Computed values

tetragonal Sr2Pd4CuAs3 [P-4m2] / r2SCAN / calculated energy band gap: 0.00 eV
In2TiO5 [Cmcm] / HISS / calculated energy band gap: 5.06 eV